{"formula": "CdDy", "sg": "Pm-3m", "xc": "PBEsol", "remark": "other calculations of this phase find no net moment", "net magnetic moment [μB/formula unit]": 4.67}
{"formula": "GdI2O4Re", "sg": "C222_1", "xc": "r2SCAN", "M_tot [μB per formula unit]": 0.00}
{"formula": "I6MnPt", "sg": "P-31m", "xc": "r2SCAN+U+rVV10", "magnetic moment [μB per formula unit]": 0.00}
{"formula": "MgP4Te", "sg": "Pc", "xc": "r2SCAN+rVV10", "net magnetic moment [μB per formula unit]": 0.00}
{"formula": "La2TeI2", "sg": "R-3m", "xc": "optB86b-vdW", "total magnetic moment per formula unit [μB]": 0.00}
{"formula": "FeNiRuGe", "sg": "F-43m", "xc": "r2SCAN", "magnetic moment per formula unit [μB]": 4.0}
{"formula": "SrPbFeNbO6", "sg": "F-43m", "xc": "HSE06", "remark": "not the ground state; doubtful: two programs disagree under PBEsol", "magnetic moment per formula unit [μB]": 5.0}
{"formula": "rock salt manganese telluride", "xc": "r2SCAN+rVV10", "magnetic moment [μB/formula unit]": 0.00}
{"formula": "MnTe4TiV", "sg": "Cm", "xc": "PBEsol", "remark": "not the ground state", "M_tot [μB per formula unit]": 4.51}
{"formula": "Co3In3Pd2", "sg": "P-62m", "xc": "AM05", "remark": "another spin order may be lower", "magnetic moment [μB per formula unit]": 4.17}
{"formula": "AcCoO4Rb", "sg": "P2_1/m", "xc": "r2SCAN+U", "magnetic moment [μB/formula unit]": 0.00}
{"formula": "AgCl8Na2Os", "sg": "P2/m", "xc": "r2SCAN+rVV10", "magnetic moment [μB per formula unit]": 0.00}
{"formula": "Br3Cl3Fr2Ni2", "sg": "R-3m", "xc": "r2SCAN", "remark": "another spin order may be lower", "total spin moment [μB per formula unit]": 4.0}
{"formula": "antiperovskite La3InN", "sg": "Pm-3m", "xc": "r2SCAN", "net magnetic moment [μB/formula unit]": 0.00}
{"formula": "K2Nb3Se6", "sg": "R32", "xc": "r2SCAN", "total spin moment [μB/formula unit]": 0.00}
{"formula": "InNiSe8V4", "sg": "F-43m", "xc": "optB88-vdW", "remark": "another spin order may be lower", "net moment per formula unit [μB]": 5.05}